{"formula": "silver in copper at 450 K", "xc": "DFT (r2SCAN)", "Gibbs energy of GB segregation [eV]": -0.385, "strongest segregation energy [eV]": -0.613, "solute-induced volume change ΔV per solute atom [Å3]": 6.206}